Simulation summary

According to DFT (r2SCAN), AlZnNi3Ca (No. 10) (remark: metallic, and in good metals electrons carry most of the heat) has an electronic thermal conductivity by Wiedemann Franz at 300 K of 49 W/(m K), a bulk over shear modulus of 1.94, a longitudinal sound speed of 5.73 km/s, a transverse sound speed of 3.17 km/s, a mean sound speed of 3.53 km/s, a Debye temperature of 429 K and a minimum lattice thermal conductivity of 1.1 W/(m K).